compound & symmetry & theory & result \\
\hline
monoclinic La₃Ir₃Si (lanthanum iridium silicide) & No. 12 & DFT-r2SCAN & interband ε2 (3 eV) 16; interband ε2 (5 eV) 8.6 \\
hexagonal KTl intermetallic & No. 194 & DFT-r2SCAN & interband ε2 (3 eV) 5.8; interband ε2 (5 eV) 1.7 \\
tetragonal PaNiRh₂ intermetallic & No. 123 & DFT-r2SCAN & interband ε2 (3 eV) 25; interband ε2 (5 eV) 19 \\
rhombohedral CuPt₄S₈ (copper platinum sulfide) & No. 166 & DFT-r2SCAN & interband ε2 (3 eV) 13; interband ε2 (5 eV) 5.2 \\
orthorhombic Y₃SiTe₂ & No. 71 & r2SCAN+rVV10 & interband ε2 (0.5 eV) 2.8; interband ε2 (0.75 eV) 1.0; interband ε2 (1 eV) 1.0; interband ε2 (1.25 eV) 3.0; interband ε2 (1.5 eV) 5.0; interband ε2 (2 eV) 9.1 \\
Cu3Al & P63/mmc & DFT-r2SCAN & interband ε2 (3 eV) 8.0; interband ε2 (5 eV) 6.7 \\
tetragonal Zr₄NbRu₅ intermetallic & No. 123 & DFT-r2SCAN & interband ε2 (3 eV) 24; interband ε2 (5 eV) 15 \\
tetragonal Ag₈Se (silver selenide) & No. 139 & DFT-r2SCAN & interband ε2 (3 eV) 6.8; interband ε2 (5 eV) 4.3 \\
cubic ScAg₃ intermetallic & No. 223 & DFT-r2SCAN & interband ε2 (0.5 eV) 0.80; interband ε2 (0.75 eV) 2.5; interband ε2 (1 eV) 17; interband ε2 (1.25 eV) 44; interband ε2 (1.5 eV) 48; interband ε2 (2 eV) 26 \\
tetragonal TmPd₂Si₂ (thulium palladium silicide) & No. 139 & DFT-r2SCAN & interband ε2 (0.5 eV) 34; interband ε2 (0.75 eV) 34; interband ε2 (1 eV) 31; interband ε2 (1.25 eV) 22; interband ε2 (1.5 eV) 15; interband ε2 (2 eV) 12 \\
orthorhombic CaIrSb (calcium iridium antimonide) & No. 62 & DFT-r2SCAN & interband ε2 (0.5 eV) 61; interband ε2 (0.75 eV) 37; interband ε2 (1 eV) 26; interband ε2 (1.25 eV) 18; interband ε2 (1.5 eV) 14; interband ε2 (2 eV) 8.8 \\
tetragonal SrAu₂In₂ intermetallic & No. 139 & DFT-r2SCAN & interband ε2 (3 eV) 7.7; interband ε2 (5 eV) 5.5 \\
RhPdZnIn & Pmmm & DFT-r2SCAN & interband ε2 (3 eV) 9.4; interband ε2 (5 eV) 6.7 \\
ZrRu2 & P63/mmc & DFT-r2SCAN & interband ε2 (0.5 eV) 105; interband ε2 (0.75 eV) 81; interband ε2 (1 eV) 74; interband ε2 (1.25 eV) 60; interband ε2 (1.5 eV) 50; interband ε2 (2 eV) 40 \\
hexagonal TiTaAlC (titanium tantalum aluminum carbide) & No. 187 & DFT-r2SCAN & interband ε2 (0.5 eV) 29; interband ε2 (0.75 eV) 31; interband ε2 (1 eV) 32; interband ε2 (1.25 eV) 30; interband ε2 (1.5 eV) 23; interband ε2 (2 eV) 15 \\
orthorhombic AgPdF₅ (silver palladium fluoride) & No. 71 & DFT-r2SCAN & interband ε2 (3 eV) 1.8; interband ε2 (5 eV) 1.1 \\
Hf4NbIr3 & I4/mmm & DFT-r2SCAN & interband ε2 (0.5 eV) 87; interband ε2 (0.75 eV) 54; interband ε2 (1 eV) 49; interband ε2 (1.25 eV) 38; interband ε2 (1.5 eV) 28; interband ε2 (2 eV) 29 \\
orthorhombic Cu₂OSe & No. 63 & DFT-r2SCAN & interband ε2 (3 eV) 3.7; interband ε2 (5 eV) 6.7 \\
BaCa2Ag2Sn2 & R-3m & DFT-r2SCAN & interband ε2 (3 eV) 11; interband ε2 (5 eV) 4.4 \\
La2RuIr3Ge4 & P-4m2 & DFT-r2SCAN & interband ε2 (3 eV) 12; interband ε2 (5 eV) 9.4 \\
tetragonal Cs₂Al₂GeSi & No. 99 & DFT-r2SCAN & interband ε2 (3 eV) 17; interband ε2 (5 eV) 5.8 \\
Ca3Mg2In & P4/mmm & DFT-r2SCAN & interband ε2 (0.5 eV) 64; interband ε2 (0.75 eV) 17; interband ε2 (1 eV) 7.3; interband ε2 (1.25 eV) 7.8; interband ε2 (1.5 eV) 12; interband ε2 (2 eV) 12 \\
cubic Mg₃Al₂ intermetallic & No. 213 & DFT-r2SCAN & interband ε2 (3 eV) 6.5; interband ε2 (5 eV) 1.3 \\
K2CaInSb2 & Ibam & r2SCAN+rVV10 & interband ε2 (3 eV) 9.1; interband ε2 (5 eV) 4.6 \\
rhombohedral SrNiPd₂Ga₄ intermetallic & No. 166 & DFT-r2SCAN & interband ε2 (0.5 eV) 35; interband ε2 (0.75 eV) 48; interband ε2 (1 eV) 26; interband ε2 (1.25 eV) 16; interband ε2 (1.5 eV) 14; interband ε2 (2 eV) 12 \\
orthorhombic Hf₄NiC₂ (hafnium nickel carbide) & No. 63 & DFT-r2SCAN & interband ε2 (0.5 eV) 36; interband ε2 (0.75 eV) 39; interband ε2 (1 eV) 27; interband ε2 (1.25 eV) 25; interband ε2 (1.5 eV) 22; interband ε2 (2 eV) 14 \\
trigonal EuBe₂P₂ (europium beryllium phosphide) & No. 164 & DFT-r2SCAN & interband ε2 (3 eV) 5.9; interband ε2 (5 eV) 10 \\
orthorhombic In₄GaBi₂ intermetallic & No. 65 & r2SCAN+rVV10 & interband ε2 (0.5 eV) 141; interband ε2 (0.75 eV) 64; interband ε2 (1 eV) 52; interband ε2 (1.25 eV) 46; interband ε2 (1.5 eV) 34; interband ε2 (2 eV) 20 \\
rhombohedral In & No. 166 & DFT-r2SCAN & interband ε2 (0.5 eV) 0.81; interband ε2 (0.75 eV) 4.3; interband ε2 (1 eV) 14; interband ε2 (1.25 eV) 24; interband ε2 (1.5 eV) 28; interband ε2 (2 eV) 35 \\
BaCuZn & P-6m2 & DFT-r2SCAN & interband ε2 (3 eV) 5.0; interband ε2 (5 eV) 2.3 \\
tetragonal YFeRuP₂ (yttrium iron ruthenium phosphide) & No. 119 & DFT-r2SCAN & interband ε2 (3 eV) 11; interband ε2 (5 eV) 11 \\
tetragonal UCoAs₂ (uranium cobalt arsenide) & No. 129 & DFT-r2SCAN & interband ε2 (3 eV) 16; interband ε2 (5 eV) 9.5 \\